Simulation summary

We ran DFT (PBEsol) on defect chalcopyrite cadmium aluminum selenide and found that its C33 is 52.27 GPa, its C44 is 30.09 GPa, its Poisson's ratio (Hill) is 0.268, its vL (polycrystal) is 3.746 km/s, its polycrystalline transverse sound velocity is 2.109 km/s and its θD^el is 238.0 K.

When cubic magnesium silicide in Fm-3m (uniaxially strained by +1.2% along [111]) is calculated with DFT (PBEsol), the lowest optical phonon frequency at Γ (imaginary shown as negative) is 253.7 cm-1.